DFT results

Al₄CuRu in R3̄m
functional: DFT-PBEsol
minimum optical phonon frequency ω_min at the Γ point (imaginary modes negative): 93.84 cm⁻¹
ρph(300 K) in the ab plane: 12.24 micro-ohm cm
phonon-limited resistivity along the c axis at 300 K: 32.85 micro-ohm cm
electron-phonon coupling strength λ: 0.427
mean free path le of conduction electrons at 300 K: 8.500 nm

Rh₂Ti in Cmmm, +1% biaxial strain in the (001) plane, other dimensions held
functional: PET-OMAD-S (machine-learned potential)
minimum optical phonon frequency ω_min at the Γ point (imaginary modes negative): 103.4 cm⁻¹